Li2BaTa2O7 [I4/mmm] was studied in PET-OMat-S (machine-learned potential), where its unit cell volume (24 atoms) equals 299.3 Å³ and its volume per atom equals 12.47 Å³.

Within r2SCAN, Ca2MgTe2S [Immm, #71] is found to have a unit cell volume (Z = 2) of 332.0 Å³.

MgNi2Sb [Fm-3m, #225] was studied in TM, where its cell volume V equals 223.9 Å³, its number of atoms in the cell equals 16 and its volume per atom equals 13.99 Å³.

HgZn3Si21P3 [P-3m1, #164] was studied in r2SCAN+rVV10, where its unit cell volume (56 atoms) equals 1134 Å³.

Within PBEsol, Ba3In2As4 [C2/m, #12] is found to have a cell volume (18 atoms) of 545.8 Å³.

Mn3ReO6 [R3, #146] was studied in r2SCAN, where its volume of the conventional unit cell (hexagonal axes) equals 330.6 Å³ and its number of atoms in the cell equals 30.

scheelite-type lanthanum orthoarsenate was studied in PBE, where its volume of the unit cell (24 atoms) equals 327.6 Å³.

Within revPBE, lanthanum yttriate [P3m1, #156] is found to have a conventional cell volume (5 atoms) of 77.70 Å³.

Within mBEEF, MgSn2S2Se [Immm, #71] is found to have a conventional cell volume of 280.1 Å³ and a number of atoms in the cell of 12.

Within PET-OMat-S (machine-learned potential), Pd3NiSi2 [P-4m2, #115] is found to have a unit cell volume of 89.42 Å³, a number of formula units Z of 1 and a volume per atom of 14.90 Å³.

Within rev-vdW-DF2, HfWSSe3 [P3m1, #156] is found to have a unit cell volume (6 atoms) of 131.1 Å³.

Sc2Ag2Zn15 [R-3m, #166] was studied in r2SCAN, where its unit-cell volume (hexagonal axes) equals 869.2 Å³, its number of formula units Z equals 3 and its volume per atom equals 15.25 Å³.

Sc3MoO6 [R-3] was studied in r2SCAN+U, where its cell volume (hexagonal axes) equals 723.6 Å³, its number of atoms in the cell equals 60 and its volume per atom equals 12.06 Å³.

Within r2SCAN, MnOsAl3 [P4/mmm, #123] is found to have a volume of the unit cell (Z = 2) of 138.3 Å³ and a volume per atom of 13.83 Å³.

Within PBEsol, Ti3AuC [Pm-3m, #221] is found to have a unit cell volume (Z = 1) of 70.86 Å³.

Within PBEsol, PtCuAl4 [P4/mmm] is found to have a volume of the unit cell (Z = 1) of 99.75 Å³ and a volume per atom of 16.63 Å³.

Within PET-OMat-S (machine-learned potential), Sc2ZrAuCu2Al3 [Amm2, #38] is found to have a conventional cell volume (Z = 2) of 315.2 Å³.

Cu2HgGeSeS2Te [Cm, #8] was studied in PBEsol, where its unit cell volume equals 356.2 Å³, its number of formula units Z equals 2 and its volume per atom equals 22.26 Å³.

Within OFR2, lorandite (TlAsS2) is found to have a volume of the conventional unit cell (Z = 8) of 820.5 Å³ and a volume per atom of 25.64 Å³.

Within HSE12, CdPt5Sb [P4/mmm, #123] is found to have a unit cell volume (Z = 1) of 120.7 Å³.

Within r2SCAN+rVV10, Cs2Ni3As3 [P-6m2] is found to have a volume of the unit cell (Z = 2) of 386.4 Å³.

La2Ni3PdAu3 [Cm, #8] was studied in MACE-MPA-0 (machine-learned potential), where its unit-cell volume equals 332.3 Å³, its number of formula units Z equals 2 and its volume per atom equals 18.46 Å³.

Within MACE-MPA-0 (machine-learned potential), CdTiO2S [P4/mmm, #123] is found to have a unit cell volume (Z = 1) of 74.28 Å³.

Within r2SCAN+rVV10, Ba2CaPd3Sb4 [P-4m2] is found to have a unit cell volume of 263.8 Å³ and a number of atoms in the cell of 10.

Within PBEsol, Hf6Ga2C [P4/mmm, #123] is found to have a volume of the conventional unit cell of 164.7 Å³, a number of formula units Z of 1 and a volume per atom of 18.30 Å³.

La3Ta2N6 [I4/mmm, #139] was studied in PBEsol, where its unit cell volume (Z = 2) equals 326.8 Å³.

caesium silver bismuth chloride double perovskite [Fm-3m, #225] was studied in HSEsol, where its volume of the conventional unit cell (Z = 4) equals 1225 Å³.

Zr4SiN3 [P2/m, #10] was studied in r2SCAN, where its cell volume V equals 112.9 Å³ and its number of atoms in the cell equals 8.

Zr2CO [P4mm, #99] was studied in SevenNet-l3i5 (machine-learned potential), where its unit cell volume (Z = 3) equals 155.9 Å³.

Sr2ZrSnO6 [P4/m, #83] was studied in MACE-MPA-0 (machine-learned potential), where its cell volume equals 140.8 Å³ and its number of atoms in the cell equals 10.

MnFeCo2 [P4/mmm] was studied in MEAM (force field), where its cell volume equals 45.94 Å³ and its number of formula units Z equals 1.

Within r2SCAN, Hf2NbO6 [P21/c, #14] is found to have a conventional cell volume of 817.9 Å³ and a number of formula units Z of 8.